Simulation summary

DFT-r2SCAN predicts that Pb3Zn2S5 (space group #139) has a unit cell volume of 464.7 Å³ and a number of formula units Z of 2.